compound & space group & theory & Stokes shift of Ce³⁺ [eV] \\
\hline
GdLaSiO$_5$ & P2$_1$/c, No. 14 & r2SCAN+U ΔSCF & 0.63 \\